[DFT (r2SCAN)] La₂FeC₂ (Pnma, #62): net magnetization = 0.00 Bohr magnetons per atom
[M06-SX] Sb₂Te₃ (I4₁md, #109), on the lattice of In2Te3: onset energy of strong light absorption (abs. coeff. 10/μm) = 0.843 eV, R at 589 nm = 46.08 %, optical constant n at 589 nm = 3.585, extinction coefficient at 589 nm = 2.361, optical constant n at 193 nm = 0.966, extinction coefficient at 193 nm = 1.646 [experiment: unstrained Sb2Te3 (trigonal, R-3m): refractive index = 9]
[r2SCAN and r2SCAN+rVV10] Cu₆TaVTe₈ (P4̄m2, #115): highest polar LO phonon frequency = 300 cm^-1
[DFT (PBEsol)] CoPd₂ (Immm, #71): calculated band gap Eg = 0.00 eV
[DFT (r2SCAN)] Sr2Ca3Mg3 (Immm): Fermi-level density of states = 0.73 per eV per atom
[DFT (r2SCAN)] YbAuGaAl₂ (I4mm, #107): absorptive part ε2 of the interband dielectric function averaged from 800 to 2500 nm = 32
[r2SCAN + spin-orbit coupling] TaGa₃ (I4/mmm, #139) (remark: The undoped crystal's own electrons and holes change the coefficient by 10 μV/K or more up to 10²¹ per cm³ at 300 K, up to 10²¹ at 600 K and up to 10²¹ at 900 K, and the second set's often at heavier doping and lower temperature too. Those values, of which some even have their sign reversed, hang on the overlap, and on giving electrons and holes the same relaxation time. HSE06 gives these bands no gap): thermopower S (undoped, a direction, 300 K) = -5 μV/K, thermopower S (undoped, a direction, 600 K) = -13 μV/K, thermopower S (undoped, a direction, 900 K) = -23 μV/K, thermoelectric power of the undoped crystal parallel to the c axis at 300 K = -47 μV/K, thermoelectric power of the undoped crystal parallel to the c axis at 600 K = -55 μV/K, thermoelectric power of the undoped crystal parallel to the c axis at 900 K = -49 μV/K
[DFT (r2SCAN)] a-Si₀.₈₆Al₀.₁₄O₀.₆₁N₀.₈₈ (remark: a learned potential made the glass): static dielectric constant ε0 = 7.157